DFT results

r2SCAN gives CoAl2 (I4/mmm) a conventional cell volume (Z = 4) of 176.1 Å³. r2SCAN+rVV10 predicts that ScTlTe2 (P-3m1, #164) has a conventional cell volume (4 atoms) of 126.2 Å³ and a volume per atom of 31.55 Å³. EAM (force field) gives Mo2W2Ta (Cm, #8) a conventional cell volume of 161.9 Å³, a number of formula units Z of 2 and a volume per atom of 16.19 Å³. r2SCAN+rVV10 gives VSbO3 (R-3, #148) a conventional cell volume (hexagonal axes) of 439.5 Å³ and a number of formula units Z of 6. LDA predicts that BAl3PSb3 (R3m, #160) has a conventional cell volume (hexagonal axes) of 583.2 Å³ and a number of formula units Z of 3. PBEsol gives NiAs-type NiTe (P63/mmc, #194) a conventional cell volume of 70.78 Å³ and a number of atoms in the cell of 4. PBEsol predicts that ε-FeSi (P213) has a conventional cell volume (Z = 4) of 85.53 Å³ and a volume per atom of 10.69 Å³. PBE predicts that ordered Hf0.75Ti0.25O2 (P-43m, #215) has a conventional cell volume (12 atoms) of 130.3 Å³ and a volume per atom of 10.86 Å³. LDA predicts that spinel CdIn2Se4 (Fd-3m) has a conventional cell volume of 1451 Å³, a number of formula units Z of 8 and a volume per atom of 25.91 Å³. r2SCAN predicts that ZnHg3Se2Te2 (Pmm2, #25) has a conventional cell volume of 244.7 Å³ and a number of formula units Z of 1. r2SCAN gives CdNb2C (P63/mmc, #194) a conventional cell volume of 126.2 Å³ and a number of atoms in the cell of 8. PBE gives perovskite-type Mn4C (Pm-3m, #221) (remark: doubtful) a conventional cell volume of 53.68 Å³ and a number of formula units Z of 1.